Compound & Symmetry & Functional & Result \\
\hline
Ti$_{2}$PdZn$_{8}$ & C2/m & r2SCAN & mean Bader charge (Ti) 1.03 e; mean Bader charge (Pd) -0.65 e; mean Bader charge (Zn) -0.18 e \\
Ca$_{2}$SiO$_{4}$ & P2$_{1}$/m & r2SCAN & mean Bader charge (Ca) 1.61 e; mean Bader charge (Si) 3.29 e; mean Bader charge (O) -1.63 e \\
Ba3Si2N2 & P21/m & r2SCAN+rVV10 & mean Bader charge (Ba) 1.30 e; mean Bader charge (Si) 0.11 e; mean Bader charge (N) -2.07 e \\
V4AuC2S & P-6m2 & r2SCAN & mean Bader charge (V) 1.41 e; mean Bader charge (Au) -0.88 e; mean Bader charge (C) -1.80 e; mean Bader charge (S) -1.15 e \\
CrAu4 & I4/m & r2SCAN & mean Bader charge (Cr) 1.04 e; mean Bader charge (Au) -0.26 e \\
Ca$_{3}$CoC$_{4}$ & C2/m & r2SCAN & mean Bader charge (Ca) 1.42 e; mean Bader charge (Co) -0.31 e; mean Bader charge (C) -0.99 e \\
Zr$_{10}$Sn$_{7}$ & P$\bar{3}$1m & r2SCAN & mean Bader charge (Zr) 1.12 e; mean Bader charge (Sn) -1.60 e \\
C$_{4}$H$_{9}$NO$_{4}$S & Pc & r2SCAN+rVV10 & mean Bader charge (C) 0.80 e; mean Bader charge (H) 0.33 e; mean Bader charge (O) -1.26 e; mean Bader charge (N) -1.17 e; mean Bader charge (S) 0.03 e \\